Simulation summary

According to r2SCAN+rVV10 shifted to the HSE06 gap, SbTeCl in P6_3mc has a computed onset above band gap of 0.50 eV, an onset of direct absorption at 10 per μm of 2.40 eV, a direct absorption at 589 nm of 1.8 per μm and an efficiency of an ideal solar cell 0.5 μm thick by direct absorption of 21.5 %. According to r2SCAN, Ru-99 Moessbauer spectrometry of Ti3Ru4Zn in R-3m has a mean isomer shift against Ru metal of -0.12 mm/s. According to r2SCAN, FePd2Cu2 in C2/m has a site moments (Fe) of 3.36 μB and a site moments (Pd) of 0.20 μB. According to HSE06, Cs2TlCl5 in Pnma has an electronic permittivity of 3.08, a refractive index of 1.75, a birefringence of 0.024, a reflectance below the gap of 0.075 and an electronic polarisability of 25.0 Å³ per formula unit. According to PET-OMAD-S (machine-learned potential), SrSnS2 in P4/mmm (using the CaSnS2 cell parameters) has a lowest optical phonon at the zone centre (negative if imaginary) of -68.06 cm⁻¹. At the PBEsol+SOC level, Ta2Cr2AlC3 in P63/mmc shows a net moment of 0.16 μB per atom. At the HSE06+SOC level, the interface of GaSb with Al0.8125Ga0.1875Sb grown on GaSb(110) shows an electron barrier from the first layer into the second of 0.427 eV, a hole barrier from the first layer into the second of 0.339 eV, a computed first layer's gap of 0.593 eV and a computed second layer's gap of 1.359 eV. At the r2SCAN level, Cd5Te4S in I-4 shows a shear modulus of 15 GPa and a Young's modulus of 40 GPa. At the r2SCAN+rVV10 level, Pr3TiSb5 in P6_3/mcm (remark: metallic, and in good metals electrons carry most of the heat) shows an electronic thermal conductivity by Wiedemann Franz at 300 K (r2SCAN) of 14 W/(m K), a bulk over shear modulus of 1.88, a longitudinal sound speed of 3.99 km/s, a transverse sound speed of 2.23 km/s, a mean sound speed of 2.48 km/s, a Debye temperature of 246 K and a minimum lattice thermal conductivity of 0.52 W/(m K). At the r2SCAN+rVV10 level, As2TeSe2 in C2/m shows an elastic constant (C46) of 6.1 GPa. According to r2SCAN, NiTi6N4 in Cmcm has a bulk modulus of 237 GPa. According to r2SCAN+SOC, Fe2Pt in P6_3/mmc has a magnetic anisotropy constant of 5.07 MJ/m³, a magnetic anisotropy energy of 0.61 meV per magnetic atom, a magnetic anisotropy field of 7.2 T, a magnetic hardness parameter of 1.43, a bound on the energy product of 623 kJ/m³ and a spin magnetisation of 1.77 T.